Computed values

When GdRbTe4 (P4/nbm) is calculated with r2SCAN+rVV10, the Rb-projected ⟨ω_ph⟩ is 71 cm⁻¹, the Gd-projected ⟨ω_ph⟩ is 98 cm⁻¹ and the Te-projected ⟨ω_ph⟩ is 96 cm⁻¹.

We ran r2SCAN+rVV10 on CdAg2GeTe3Se (Cm) and found that its mean phonon frequency is 112 cm⁻¹, its Debye characteristic temperature from the first moment of the phonon spectrum is 215 K, its largest gap in the phonon spectrum is 41 cm⁻¹, its zero-point vibrational energy (ZPVE) is 20.8 meV per atom and its constant-volume specific heat capacity at 298 K is 0.224 kJ/(kg K).

When Sb2AsSe2 (C2/m) is calculated with r2SCAN+rVV10, the Sb-projected ⟨ω_ph⟩ is 103 cm⁻¹, the As-projected ⟨ω_ph⟩ is 156 cm⁻¹ and the Se-projected ⟨ω_ph⟩ is 130 cm⁻¹.

We ran r2SCAN+rVV10 on BiLiFr2Br6 (Fm-3m) and found that its Fr-projected ⟨ω_ph⟩ is 37 cm⁻¹, its Li-projected ⟨ω_ph⟩ is 196 cm⁻¹, its Bi-projected ⟨ω_ph⟩ is 87 cm⁻¹ and its Br-projected ⟨ω_ph⟩ is 81 cm⁻¹.

When Sr2SmSbO6 (P21/c) is calculated with DFT (r2SCAN), the Sr-projected ⟨ω_ph⟩ is 129 cm⁻¹, the Sm-projected ⟨ω_ph⟩ is 154 cm⁻¹, the Sb-projected ⟨ω_ph⟩ is 246 cm⁻¹ and the O-projected ⟨ω_ph⟩ is 396 cm⁻¹.

When LiSb2F7 (Pnma) is calculated with r2SCAN+rVV10, the Li-projected ⟨ω_ph⟩ is 388 cm⁻¹, the Sb-projected ⟨ω_ph⟩ is 158 cm⁻¹ and the F-projected ⟨ω_ph⟩ is 273 cm⁻¹.

We ran DFT (r2SCAN) on PdNa2H4 (I4/mmm) and found that its Na-projected ⟨ω_ph⟩ is 151 cm⁻¹, its Pd-projected ⟨ω_ph⟩ is 118 cm⁻¹ and its H-projected ⟨ω_ph⟩ is 1042 cm⁻¹.

When AuSr2F6 (Cmce) is calculated with DFT (r2SCAN), the Sr-projected ⟨ω_ph⟩ is 145 cm⁻¹, the Au-projected ⟨ω_ph⟩ is 109 cm⁻¹ and the F-projected ⟨ω_ph⟩ is 251 cm⁻¹.

We ran DFT (r2SCAN) on RuCuF6 (P-1) and found that its mean phonon frequency is 296 cm⁻¹, its Debye characteristic temperature from the first moment of the phonon spectrum is 568 K, its largest gap in the phonon spectrum is 52 cm⁻¹, its zero-point vibrational energy (ZPVE) is 55.0 meV per atom and its constant-volume specific heat capacity at 298 K is 0.589 kJ/(kg K).

When EuIBr (Pnma) is calculated with r2SCAN+rVV10, the Eu-projected ⟨ω_ph⟩ is 72 cm⁻¹, the I-projected ⟨ω_ph⟩ is 75 cm⁻¹ and the Br-projected ⟨ω_ph⟩ is 109 cm⁻¹.

We ran DFT (r2SCAN) on CaRhTeO6 (P312) and found that its mean phonon frequency is 385 cm⁻¹, its Debye characteristic temperature from the first moment of the phonon spectrum is 738 K, its largest gap in the phonon spectrum is 99 cm⁻¹, its zero-point vibrational energy (ZPVE) is 71.5 meV per atom and its constant-volume specific heat capacity at 298 K is 0.451 kJ/(kg K).

We ran r2SCAN+rVV10 on cubic perovskite caesium cadmium chloride and found that its Cs-projected ⟨ω_ph⟩ is 53 cm⁻¹, its Cd-projected ⟨ω_ph⟩ is 108 cm⁻¹ and its Cl-projected ⟨ω_ph⟩ is 136 cm⁻¹.